r²SCAN run on cubic europium difluoride finished: C11 = 124 GPa, C12 = 53.5 GPa, C44 = 31.3 GPa [measured: C11 107.4 GPa (fluorite, single crystal, 300 K, ultrasonic), C12 43.4 GPa (fluorite, single crystal, 300 K, ultrasonic), C44 29.91 GPa (single crystal)]
r²SCAN run on calcium platinum silicide (Ca2Pt3Si5) [#72] finished: C11 = 225 GPa, C12 = 103 GPa, C13 = 97.1 GPa, C22 = 187 GPa, C23 = 105 GPa, C33 = 172 GPa
r²SCAN run on Ca8P2N3 [#12] finished: C11 = 109 GPa, C12 = 20.6 GPa, C13 = 31.0 GPa, C22 = 83.2 GPa, C23 = 39.3 GPa, C33 = 88.5 GPa
r2SCAN+rVV10 run on C10H8F3NO [P-1] finished: C44 = 4.0 GPa, C55 = 7.3 GPa, C66 = 8.6 GPa, C14 = 0.8 GPa, C15 = -0.1 GPa, C16 = -5.7 GPa
r²SCAN run on intermetallic SrCa3Ni [#221] finished: C11 = 40.0 GPa, C12 = 16.1 GPa, C44 = 15.2 GPa
r²SCAN run on tantalum iron arsenide (TaFeAs) [#216] finished: C11 = 365 GPa, C12 = 136 GPa
r²SCAN run on Sc8P3S4 [#12] finished: C44 = 53.8 GPa, C55 = 53.0 GPa, C66 = 51.0 GPa, C15 = 0.7 GPa, C25 = 1.2 GPa, C35 = 0.8 GPa
r2SCAN+U run on ZrWO4 [I41/amd] finished: C11 = 580 GPa, C12 = 124 GPa, C13 = 133 GPa, C33 = 574 GPa, C44 = 108 GPa, C66 = 98.8 GPa
r²SCAN run on ruthenium indium silicide (Ru2InSi) [#123] finished: C11 = 389 GPa, C12 = 123 GPa, C13 = 164 GPa, C33 = 265 GPa, C44 = 94.3 GPa, C66 = 82.0 GPa
r²SCAN run on CaAg2Ge2 [I4/mmm] finished: C11 = 121 GPa, C12 = 35.3 GPa, C13 = 57.6 GPa, C33 = 131 GPa, C44 = 34.5 GPa, C66 = 23.5 GPa
r2SCAN+rVV10 run on lanthanum titanium antimonide (La3TiSb5) [#193] finished: C11 = 115 GPa, C12 = 46.4 GPa, C13 = 35.1 GPa, C33 = 124 GPa, C44 = 36.6 GPa
r²SCAN run on LaMg3P3 [R-3] finished: C11 = 116 GPa, C12 = 42.2 GPa, C13 = 37.1 GPa, C33 = 99.9 GPa, C44 = 48.2 GPa, C14 = 1.1 GPa